Ag1 Cl3 Mg1(11-20) surface in R-3, 6.5 Å film by SOGGA => conduction band minimum below the vacuum level 3.83 eV
Sr3Mg4In2 in C2/m by r2SCAN meta-GGA => electron population outside the atomic regions per formula unit 0.30
CaPbIn2O6 in R3 by r2SCAN meta-GGA => energy separation between the two highest valence bands 0.00 eV
Br6 H2 Pd1 in C2/c by r2SCAN+rVV10 shifted to the HSE06 gap => RI (long-wavelength limit) 2.52, ion-clamped dielectric constant 6.37, index of refraction at 589 nm 4.09, birefringence in the long-wavelength limit 0.552, 589 nm birefringence 2.293, energy at which direct absorption first reaches 1 per micrometre 1.93 eV